First-principles data

amorphous HfSiO4, Al on Si's site
functional: HSE06
remark: this method missed its lab check; a learned potential made the glass
SD of vertical charge transition level from E_VBM across defect sites (q: 0 → -1): 0.53 eV

amorphous HfAl2O5, interstitial Co
functional: HSE06
remark: this method missed its lab check; a learned potential made the glass; often inside a band
SD of vertical charge transition level from E_VBM across defect sites (q: +2 → +3): 0.25 eV